DFT results

r²SCAN+rVV10 gives C15H10BrClO3S in P-1, triclinic a 3p orbital population per S atom (occupied states) of 1.6, a barycentre of the filled part of the S 3p band referenced to the valence band edge Ev of -7.35 eV, a 4p orbital population per Br atom (occupied states) of 5.0, a barycentre of the filled part of the Br 4p band referenced to the valence band edge Ev of -2.25 eV, a 3p orbital population per Cl atom (occupied states) of 5.1 and a barycentre of the filled part of the Cl 3p band referenced to the valence band edge Ev of -3.20 eV.
r2SCAN meta-GGA gives InNb3O9 in Cc, monoclinic a magnetic moment of 0.0 μB per atom.
r²SCAN+rVV10 gives C5H9N3 in P212121, orthorhombic an electron density-of-states effective mass of 10 m_e, an electron effective density of states (Nc) at 300 K of 8.3e+20 cm^-3, an energy of the next conduction band above the lowest one of 0.00 eV, a hole mass of 5.0 m_e, an effective hole mass for density of states calculations of 4.2 m_e and an effective density of states at the valence band edge at 300 K of 2.2e+20 cm^-3.
r²SCAN + SOC gives valence-band holes in Nb2Ir2InSb in I-42d, tetragonal (remark: The undoped crystal's own electrons and holes change the coefficient by 10 μV/K or more up to 10¹⁸ per cm³ at 600 K and up to 10¹⁹ at 900 K, and the second set's often at heavier doping and lower temperature too. Those values, of which some even have their sign reversed, hang on the gap, and on giving electrons and holes the same relaxation time. HSE06 gives these bands a gap of 1.00 eV) a (S²σ/τ)_max at T = 300 K subject to abs(S) ≥ 100 μV/K of 5.7 ×10¹⁰ W/(m K² s) and a (S²σ/τ)_max at T = 600 K subject to abs(S) ≥ 100 μV/K of 25 ×10¹⁰ W/(m K² s).
DFT (PBEsol) gives Ni3Au4 in I4/mmm, tetragonal a magnetic moment of 0.1 μB per atom.
r²SCAN+U predicts that Na2CeCl5 in Cmcm has a Ce magnetic moment of 0.99 μ_B.
r²SCAN + SOC gives n-type conduction in Ba2SnTe3 in C2/c, monoclinic a max. power factor/τ (T = 300 K) of 20 ×10¹⁰ W/(m K² s), a max. power factor/τ (T = 600 K) of 53 ×10¹⁰ W/(m K² s) and a max. power factor/τ (T = 900 K) of 82 ×10¹⁰ W/(m K² s).
DFT (PBEsol) predicts that Mg2FeO4 in Cmmm, orthorhombic (up-up-down spin configuration) has an average nearest-neighbor distance of 1.945 angstrom.
r2SCAN meta-GGA gives MoRh6Zn in P4/mmm, tetragonal a first-neighbor distance r(Mo–Rh) of 2.67 angstrom, a distance between nearest rhodium atoms of 2.67 angstrom and a first-neighbor distance r(Rh–Zn) of 2.70 angstrom.
r2SCAN meta-GGA gives MgGeO3 in R3, rhombohedral (88% unlike-species pairs, R3 ordering) a conduction-band effective mass of 0.34 m_e.
r2SCAN meta-GGA gives Y2CuInS4 in Cmcm, orthorhombic a bulk elastic modulus of 57 GPa.
MACE-MPA-0 (machine-learned potential) predicts that φ-AgIn2 in I4/mcm (+1.5% uniaxial strain along [110], other dimensions held) has a strain energy of 0.943 meV per atom and a uniaxial stress σ (positive in tension) of 0.838 GPa.
HSE06 hybrid DFT gives Hf3Pt3As4 in I-43d, cubic a calculated direct gap Eg^dir of 1.86 eV, a calculated Eg^SOC of 1.51 eV and a calculated direct gap Eg,dir with spin-orbit coupling included of 1.68 eV.
r2SCAN meta-GGA gives Nb4W3Mo4 in C2/m, monoclinic a calculated energy gap of 0.0 eV.
DFT (PBEsol) predicts that V2MoPb in Ama2 has a cell volume per atom of 16 Å^3/atom.
r2SCAN meta-GGA predicts that CaPd2Pt in R-3m has a Drude plasma frequency of 3.20 eV, a Fermi velocity vF (rms) of 3.25 ×10⁵ m/s, an electrical resistivity times electron MFP of 17.5 ×10⁻¹⁶ Ω m², an ωp,min of 2.87 eV, a largest principal value of ωp of 3.35 eV and a ρλ along the most favorable axis of 15.8 ×10⁻¹⁶ Ω m².